DFT results

Within r²SCAN, Y4MnN5 (Cmcm) is found to have a magnetic moment of 0.00 μB per formula unit.
the Fe-Cu-Al compound FeCu₃Al₆ (P3̄m1, No. 164) was studied in r²SCAN, where its magnetic moment equals 0.94 μB per formula unit.
Within r²SCAN, NaTaO₂ (sodium tantalum oxide) (P6₃/mmc, No. 194) is found to have a magnetic moment of 0.00 μB per formula unit.
Within r²SCAN, Y₂Ni₄GaSi₃ (yttrium nickel gallium silicide) (P4̄m2, No. 115) is found to have a magnetic moment of 0.00 μB per formula unit.
Within HSEsol, LiNbI₂Br₄ (C2/m, No. 12) is found to have a magnetic moment of 0.00 μB per formula unit.
Within MS-B86bl, Mn5Fe3N2 (I4/mmm) (remark: another spin order may be lower) is found to have a magnetic moment of 24.42 μB per formula unit.
Within r²SCAN+rVV10, Ag₃ZrNbS₅ (silver zirconium niobium sulfide) (P4mm, No. 99) is found to have a magnetic moment of 0.00 μB per formula unit.
pyrite-type NiSe2 (Pa-3) was studied in r²SCAN+rVV10, where its magnetic moment equals 0.00 μB per formula unit.
the Co-Au-In compound CoAu₅In₂ (Pmm2, No. 25) was studied in r²SCAN (remark: another spin order may be lower), where its magnetic moment equals 1.87 μB per formula unit.
Within rVV10, 1T-chromium ditelluride is found to have a magnetic moment of 2.5 μB per formula unit.
CaTm₂Te₄ (calcium thulium telluride) (P2/m, No. 10) was studied in r²SCAN+rVV10 (remark: 4f moments left out), where its magnetic moment equals 0.00 μB per formula unit.
Within r²SCAN, strontium difluoride (SrF₂) (P4/nmm, No. 129) is found to have a magnetic moment of 0.00 μB per formula unit.
Within r²SCAN, the Au-In-Bi compound Au₃In₂Bi (R3̄m, No. 166) is found to have a magnetic moment of 0.00 μB per formula unit.
Ca4Al2Si2O11 (C2) was studied in r²SCAN, where its magnetic moment equals 0.00 μB per formula unit.
L10-ordered iron platinum was studied in LDA, where its magnetic moment equals 3.03 μB per formula unit.
Within PBEsol+SOC, the Pu-In-Ga compound Pu₂InGa (P4/mmm, No. 123) is found to have a magnetic moment of 0.00 μB per formula unit.
Within r²SCAN, Ni₂As (nickel arsenide) (P6̄2m, No. 189) is found to have a magnetic moment of 0.00 μB per formula unit.
Within r²SCAN, MgFe₄Al₂Si (magnesium iron aluminum silicide) (P4/mmm, No. 123) is found to have a magnetic moment of 0.00 μB per formula unit.
K₂ZnSe₂ (potassium zinc selenide) (Ibam, No. 72) was studied in r²SCAN+rVV10, where its magnetic moment equals 0.00 μB per formula unit.
Rb2WBr6 (P4/mnc) was studied in r²SCAN+U+rVV10, where its magnetic moment equals 0.00 μB per formula unit.
CdCo2Al2O7 (C2/c) was studied in PBE+U, where its magnetic moment equals 0.00 μB per formula unit.
Pb₄HfSn₃O₁₂ (lead hafnium tin oxide) (R3, No. 146) was studied in r²SCAN+rVV10, where its magnetic moment equals 0.00 μB per formula unit.
RbLiIrF₆ (rubidium lithium iridium fluoride) (P312, No. 149) was studied in TASK (remark: another spin order may be lower), where its magnetic moment equals 1.00 μB per formula unit.
dihafnium nitride (Hf₂N) (P4₂/mnm, No. 136) was studied in r²SCAN, where its magnetic moment equals 0.00 μB per formula unit.
Within r²SCAN, Sn₃Si (tin silicide) (P3̄, No. 147) is found to have a magnetic moment of 0.00 μB per formula unit.
Within r²SCAN, CaB6O10 (P213) is found to have a magnetic moment of 0.00 μB per formula unit.
Within r²SCAN, the Ba-Ga-Sn compound Ba₈Ga₂Sn (C2/m, No. 12) is found to have a magnetic moment of 1.94 μB per formula unit.
TiMnPt6 (P63/mmc) was studied in r²SCAN, where its magnetic moment equals 0.00 μB per formula unit.
Nb6Rh (Cmmm) was studied in PBE, where its magnetic moment equals 0.00 μB per formula unit.
Within r²SCAN, BaGe7N10 (Pc) is found to have a magnetic moment of 0.00 μB per formula unit.
Within r²SCAN, DySbOSe2 (Pmn21) (remark: 4f moments left out) is found to have a magnetic moment of 0.00 μB per formula unit.
the Nd-Cu-Pb compound NdCuPb (P6₃/mmc, No. 194) was studied in PBEsol+SOC (remark: not the ground state), where its magnetic moment equals 3.36 μB per formula unit.